Compound; Symmetry; Functional; Result
yttrium bismuth selenide (Y5Bi4Se); #87; r2SCAN+rVV10; "energy above the convex hull 9 meV/atom; cohesive energy (E_coh) 4.77 eV/atom; total density of states (TDOS) at E_F 0.23 per eV per atom; bare electronic specific heat coefficient γ 5.4 mJ/(mol K²); density 7.61 g cm⁻³; E_form (SOC) -1.294 eV/atom"
CaAg8; I4/mmm; DFT-r2SCAN; "energy above the convex hull 59 meV/atom; cohesive energy (E_coh) 2.83 eV/atom; total density of states (TDOS) at E_F 0.37 per eV per atom; bare electronic specific heat coefficient γ 7.83 mJ/(mol K²); density 8.98 g cm⁻³"
ScGa2Al6 intermetallic; #12; DFT-r2SCAN; "energy above the convex hull 99 meV/atom; cohesive energy (E_coh) 3.60 eV/atom; total density of states (TDOS) at E_F 0.44 per eV per atom; bare electronic specific heat coefficient γ 9.27 mJ/(mol K²); density 3.81 g cm⁻³"
Rh7Pt; Fm-3m; DFT-r2SCAN; "energy above the convex hull 7 meV/atom; cohesive energy (E_coh) 5.48 eV/atom; total density of states (TDOS) at E_F 1.31 per eV per atom; bare electronic specific heat coefficient γ 24.72 mJ/(mol K²); density 13.66 g cm⁻³; E_form (SOC) -0.010 eV/atom"
Zr2TiAg2; Cmmm; DFT-r2SCAN; "energy above the convex hull 107 meV/atom; cohesive energy (E_coh) 4.35 eV/atom; total density of states (TDOS) at E_F 0.56 per eV per atom; bare electronic specific heat coefficient γ 6.65 mJ/(mol K²); density 7.35 g cm⁻³"
Ti6Zn5In intermetallic; #71; DFT-r2SCAN; "energy above the convex hull 9 meV/atom; cohesive energy (E_coh) 3.42 eV/atom; total density of states (TDOS) at E_F 0.46 per eV per atom; bare electronic specific heat coefficient γ 12.8 mJ/(mol K²); density 6.29 g cm⁻³"
AgAuO2; Pmmm; DFT-r2SCAN; "energy above the convex hull 60 meV/atom; cohesive energy (E_coh) 3.16 eV/atom; total density of states (TDOS) at E_F 0.17 per eV per atom; bare electronic specific heat coefficient γ 1.64 mJ/(mol K²); density 9.23 g cm⁻³; E_form (SOC) -0.186 eV/atom"
Ag5InTe6; C2/m; r2SCAN+rVV10; "energy above the convex hull 50 meV/atom; cohesive energy (E_coh) 2.89 eV/atom; total density of states (TDOS) at E_F 0.40 per eV per atom; bare electronic specific heat coefficient γ 11.3 mJ/(mol K²); density 7.76 g cm⁻³; E_form (SOC) -0.098 eV/atom"
manganese titanium telluride (MnTi2Te6); #12; r2SCAN+rVV10; "energy above the convex hull 18 meV/atom; cohesive energy (E_coh) 3.82 eV/atom; total density of states (TDOS) at E_F 0.34 per eV per atom; bare electronic specific heat coefficient γ 7.20 mJ/(mol K²); density 6.23 g cm⁻³; E_form (SOC) -0.673 eV/atom"
AcRuAsH; #129; DFT-r2SCAN; "energy above the convex hull 36 meV/atom; cohesive energy (E_coh) 4.63 eV/atom; total density of states (TDOS) at E_F 0.44 per eV per atom; bare electronic specific heat coefficient γ 4.16 mJ/(mol K²); density 9.03 g cm⁻³; E_form (SOC) -0.873 eV/atom"
CaMg3Pd intermetallic; #62; DFT-r2SCAN; "energy above the convex hull 14 meV/atom; cohesive energy (E_coh) 2.64 eV/atom; total density of states (TDOS) at E_F 0.48 per eV per atom; bare electronic specific heat coefficient γ 5.60 mJ/(mol K²); density 3.08 g cm⁻³"
Tl4TeSe2; Cmcm; r2SCAN+rVV10; "energy above the convex hull 32 meV/atom; cohesive energy (E_coh) 2.82 eV/atom; total density of states (TDOS) at E_F 0.13 per eV per atom; bare electronic specific heat coefficient γ 2.24 mJ/(mol K²); density 8.05 g cm⁻³; E_form (SOC) -0.293 eV/atom"
Co4RhAl5 intermetallic; #123; DFT-r2SCAN; "energy above the convex hull 8 meV/atom; cohesive energy (E_coh) 4.89 eV/atom; total density of states (TDOS) at E_F 0.24 per eV per atom; bare electronic specific heat coefficient γ 5.7 mJ/(mol K²); density 6.69 g cm⁻³"
V2RhIr5 intermetallic; #38; DFT-r2SCAN; "energy above the convex hull 0.0 meV/atom; cohesive energy (E_coh) 6.84 eV/atom; total density of states (TDOS) at E_F 0.38 per eV per atom; bare electronic specific heat coefficient γ 7.12 mJ/(mol K²); density 17.64 g cm⁻³; E_form (SOC) -0.537 eV/atom"
Zr11Ni4Zn9; Cmmm; DFT-r2SCAN; "energy above the convex hull 5 meV/atom; cohesive energy (E_coh) 4.31 eV/atom; total density of states (TDOS) at E_F 0.62 per eV per atom; bare electronic specific heat coefficient γ 35.0 mJ/(mol K²); density 7.24 g cm⁻³"
VW5Mo6 intermetallic; #71; DFT-r2SCAN; "energy above the convex hull 0.0 meV/atom; cohesive energy (E_coh) 6.57 eV/atom; total density of states (TDOS) at E_F 0.44 per eV per atom; bare electronic specific heat coefficient γ 12.5 mJ/(mol K²); density 13.76 g cm⁻³; E_form (SOC) -0.041 eV/atom"